Computed values

L12 Pd₃Cu by r2SCAN meta-GGA → isochoric heat capacity (50 K) 30.8 J/(mol K), isochoric heat capacity (100 K) 68.4 J/(mol K), isochoric heat capacity (200 K) 90.0 J/(mol K), isochoric heat capacity (298 K) 95.2 J/(mol K), isochoric heat capacity (600 K) 98.8 J/(mol K), isochoric heat capacity (1000 K) 99.2 J/(mol K)
LaRu₄Bi₁₂ (#204) by r²SCAN+rVV10 → energy above hull 47 meV/atom, cohesive energy 3.73 eV/atom, states at Fermi level 0.55 per eV per atom, unenhanced Sommerfeld coefficient 22.1 mJ/(mol K²), density 11.2 g/cm³, formation energy with spin-orbit coupling -0.062 eV/atom
Y₂MgAg₃ (#164), at: M by a learned potential, harmonic, at constant volume, without any electrons' part, on a structure that the potential relaxed and DFT didn't → harmonic heat capacity at 298 K by a learned potential 145.2 J/(mol K)
defect chalcopyrite HgGa₂Te₄ (#82) by r²SCAN+rVV10 → isochoric heat capacity (50 K) 85.4 J/(mol K), isochoric heat capacity (100 K) 135.1 J/(mol K), isochoric heat capacity (200 K) 162.4 J/(mol K), isochoric heat capacity (298 K) 168.7 J/(mol K), isochoric heat capacity (600 K) 172.9 J/(mol K), isochoric heat capacity (1000 K) 174.3 J/(mol K)
Ta2VN3 (Cm) by PBEsol+DMFT → electronic heat capacity coefficient γ 0.936 mJ/(mol K²)
Co₆BSnPb (#216) by PBEsol+DMFT → electronic heat capacity coefficient γ 40.734 mJ/(mol K²)
Pd₃PtGe (#12) by r2SCAN meta-GGA → energy above hull 81 meV/atom, cohesive energy 4.64 eV/atom, states at Fermi level 0.46 per eV per atom, unenhanced Sommerfeld coefficient 5.45 mJ/(mol K²), density 12.85 g/cm³, formation energy with spin-orbit coupling -0.260 eV/atom
MgTaNi4 (F-43m) by r2SCAN meta-GGA → energy above hull 77 meV/atom, cohesive energy 4.91 eV/atom, states at Fermi level 0.88 per eV per atom, unenhanced Sommerfeld coefficient 12.48 mJ/(mol K²), density 9.76 g/cm³, formation energy with spin-orbit coupling -0.199 eV/atom
Ga₄Al₃ (#12) by r2SCAN meta-GGA → energy above hull 117 meV/atom, cohesive energy 3.04 eV/atom, states at Fermi level 0.34 per eV per atom, unenhanced Sommerfeld coefficient 5.67 mJ/(mol K²), density 4.88 g/cm³
NbNi6Te2 (I4mm) by r2SCAN meta-GGA → energy above hull 53 meV/atom, cohesive energy 4.50 eV/atom, states at Fermi level 0.56 per eV per atom, unenhanced Sommerfeld coefficient 11.97 mJ/(mol K²), density 8.72 g/cm³, formation energy with spin-orbit coupling -0.176 eV/atom
BeHfO₃ (#167) by r²SCAN, quasi-harmonic to first order, at constant pressure, with the electrons' part, if any → heat capacity at constant pressure at 300 K by r2SCAN 85.5 J/(mol K)
MnCuSi2 (P21) by PBEsol+DMFT → electronic heat capacity coefficient γ 1.300 mJ/(mol K²)
Sr₃YSn₆ (#167) by r2SCAN meta-GGA → energy above hull 69 meV/atom, cohesive energy 3.53 eV/atom, states at Fermi level 0.52 per eV per atom, unenhanced Sommerfeld coefficient 12.2 mJ/(mol K²), density 5.60 g/cm³, formation energy with spin-orbit coupling -0.626 eV/atom
Ni2AuSn2Sb2 (R-3m) by PBEsol+DMFT → electronic heat capacity coefficient γ 9.352 mJ/(mol K²)
Bi₂ZnF₁₁ (#72) by r2SCAN meta-GGA → energy above hull 102 meV/atom, cohesive energy 3.22 eV/atom, states at Fermi level 0.13 per eV per atom, unenhanced Sommerfeld coefficient 4.3 mJ/(mol K²), density 5.55 g/cm³, formation energy with spin-orbit coupling -2.021 eV/atom
Pd2Pt3Ga2 (C2/m) by r2SCAN meta-GGA → energy above hull 80 meV/atom, cohesive energy 4.89 eV/atom, states at Fermi level 0.45 per eV per atom, unenhanced Sommerfeld coefficient 7.42 mJ/(mol K²), density 14.62 g/cm³, formation energy with spin-orbit coupling -0.451 eV/atom
Sr4Pt3Ag (Pmm2) by r2SCAN meta-GGA → energy above hull 13 meV/atom, cohesive energy 4.13 eV/atom, states at Fermi level 0.27 per eV per atom, unenhanced Sommerfeld coefficient 5.20 mJ/(mol K²), density 7.92 g/cm³, formation energy with spin-orbit coupling -0.700 eV/atom
PtNi₄ (#87), biaxially strained by +2.4% in the (001) plane by PBEsol+DMFT → electronic heat capacity coefficient γ 67.40 mJ/(mol K²)
amorphous Mo58Ti16P14Nb12 by r2SCAN meta-GGA (remark: a learned potential made the glass) → states at Fermi level 0.74 per eV per atom, bare Sommerfeld coefficient 2.0 ×10⁻⁴ k_B/K per atom
TiCu5As (P4/mmm) by PBEsol+DMFT → electronic heat capacity coefficient γ 16.156 mJ/(mol K²)
NbZr3N4 (Pmmm) by PBEsol+DMFT → electronic heat capacity coefficient γ 6.632 mJ/(mol K²)
HfNb3Co8Al4 (Pm-3m) by PBEsol+DMFT → electronic heat capacity coefficient γ 106.61 mJ/(mol K²)
Ba3Si (Pnma) by r²SCAN+rVV10 → energy above hull 77 meV/atom, cohesive energy 3.15 eV/atom, states at Fermi level 0.43 per eV per atom, unenhanced Sommerfeld coefficient 4.04 mJ/(mol K²), density 4.15 g/cm³
NaMnF₃ (#62) by r²SCAN+U → isochoric heat capacity (50 K) 24.5 J/(mol K), isochoric heat capacity (100 K) 61.0 J/(mol K), isochoric heat capacity (200 K) 98.5 J/(mol K), isochoric heat capacity (298 K) 111.0 J/(mol K), isochoric heat capacity (600 K) 121.0 J/(mol K), isochoric heat capacity (1000 K) 123.5 J/(mol K)
TiCo₂Si₆ (#164) by PBEsol+DMFT → electronic heat capacity coefficient γ 8.208 mJ/(mol K²)
GaCr2O6 (P42/mnm) by r²SCAN+U → energy above hull 89 meV/atom, states at Fermi level 0.31 per eV per atom, unenhanced Sommerfeld coefficient 6.48 mJ/(mol K²), density 5.19 g/cm³
BaSrPt₂Ga₂ (#164) by r2SCAN meta-GGA → energy above hull 52 meV/atom, cohesive energy 4.35 eV/atom, states at Fermi level 0.54 per eV per atom, unenhanced Sommerfeld coefficient 7.56 mJ/(mol K²), density 8.24 g/cm³, formation energy with spin-orbit coupling -0.843 eV/atom
WMo2Cr (F-43m), (110) surface, 8.7 Å film by PBEsol+DMFT → electronic heat capacity coefficient γ 12.392 mJ/(mol K²)
Y3Zn (Immm) by r2SCAN meta-GGA → energy above hull 47 meV/atom, cohesive energy 3.62 eV/atom, states at Fermi level 0.96 per eV per atom, unenhanced Sommerfeld coefficient 9.08 mJ/(mol K²), density 4.96 g/cm³
Zr₂MoO₆ (#2) by r²SCAN+U → isochoric heat capacity (50 K) 14.4 J/(mol K), isochoric heat capacity (100 K) 55.8 J/(mol K), isochoric heat capacity (200 K) 128.7 J/(mol K), isochoric heat capacity (298 K) 168.3 J/(mol K), isochoric heat capacity (600 K) 207.0 J/(mol K), isochoric heat capacity (1000 K) 217.8 J/(mol K)
Sn3S4 (C2/m) by r²SCAN+rVV10 → vibrational entropy (50 K) 42.0 J/(mol K), vibrational entropy (100 K) 101.5 J/(mol K), vibrational entropy (200 K) 194.6 J/(mol K), vibrational entropy (298 K) 257.6 J/(mol K), vibrational entropy (600 K) 375.9 J/(mol K), vibrational entropy (1000 K) 464.1 J/(mol K)
Sc5Ge4 (Cmce) by r²SCAN, harmonic, at constant volume → harmonic heat capacity at 298 K by r2SCAN 210.6 J/(mol K)